When LaZn2Al4 (Cmmm, orthorhombic) is calculated with r²SCAN, the DOS at the Fermi level is 0.35 per eV per atom.

When Pd14CuIn (Amm2, orthorhombic) is calculated with r²SCAN, the DOS at the Fermi level is 1.08 per eV per atom.

When Ca4SbAs2 (I-42d, tetragonal) is calculated with r2SCAN+rVV10, the DOS at the Fermi level is 0.70 per eV per atom.

We ran r2SCAN+U on A-site-ordered perovskite CaCu3Fe4O12 (Im-3, cubic) and found that its DOS at the Fermi level is 0.095 per eV per atom.

We ran r²SCAN on AgAu5Ga2 (Immm, orthorhombic) and found that its DOS at the Fermi level is 0.31 per eV per atom.

When MoInSn (Fddd, orthorhombic) is calculated with r²SCAN, the DOS at the Fermi level is 0.48 per eV per atom.

We ran r²SCAN on MoFe11C4 (P1, triclinic) and found that its DOS at the Fermi level is 0.54 per eV per atom.

We ran r²SCAN on Mg2NiRh5B2 (P4/mbm) and found that its DOS at the Fermi level is 0.37 per eV per atom.